At the r²SCAN level, PdCu5Ge2 in Pbam shows an electrons per atom (filled shells, Ge 4p) of 3.2 and a band centre from the Fermi level (filled shells, Ge 4p) of -4.27 eV.
At the r²SCAN+rVV10 level, Ga$_4$Ba$_7$Sb$_9$ in Pmmn, no. 59 shows an electrons per atom (filled shells, Ba 5p) of 6.0, a band centre from the Fermi level (filled shells, Ba 5p) of -14.02 eV, an electrons per atom (filled shells, Ga 4s) of 1.2, a band centre from the Fermi level (filled shells, Ga 4s) of -7.23 eV, an electrons per atom (filled shells, Ga 4p) of 2.2 and an electrons per atom (filled shells, Sb 5s) of 1.7.
At the r²SCAN+rVV10 level, Rh$_2$KSe$_4$ in P2/m, no. 10 shows an electrons per atom (filled shells, K 3p) of 6.0, a band centre from the Fermi level (filled shells, K 3p) of -14.11 eV, an electrons per atom (filled shells, Rh 4d) of 7.9, a band centre from the Fermi level (filled shells, Rh 4d) of -2.35 eV, an electrons per atom (filled shells, Se 4p) of 4.4 and a band centre from the Fermi level (filled shells, Se 4p) of -2.95 eV.
According to r²SCAN, Ga$_4$Zn$_2$La in Cmmm, no. 65 has an electrons per atom (filled shells, Ga 4s) of 1.2, a band centre from the Fermi level (filled shells, Ga 4s) of -5.96 eV, an electrons per atom (filled shells, Ga 4p) of 2.2 and a band centre from the Fermi level (filled shells, Ga 4p) of -3.74 eV.
At the r²SCAN+rVV10 level, C$_{16}$H$_{12}$N$_2$S$_3$ in P-1, no. 2 shows an electrons per atom (filled shells, S 3p) of 3.9 and a band centre from the valence band top (filled shells, S 3p) of -2.95 eV.
At the r²SCAN level, PdRuSrGe$_2$ in I-4m2, no. 119 shows an electrons per atom (filled shells, Ge 4p) of 3.0 and a band centre from the Fermi level (filled shells, Ge 4p) of -3.36 eV.
At the r²SCAN+rVV10 level, Sr4Bi11 in P-1 shows an electrons per atom (filled shells, Bi 6s) of 1.9, a band centre from the Fermi level (filled shells, Bi 6s) of -10.79 eV, an electrons per atom (filled shells, Bi 6p) of 3.5 and a band centre from the Fermi level (filled shells, Bi 6p) of -2.46 eV.
At the r²SCAN level, BaSc$_3$B$_4$O$_{12}$ in R32, no. 155 shows an electrons per atom (filled shells, O 2p) of 4.9 and a band centre from the Fermi level (filled shells, O 2p) of -2.65 eV.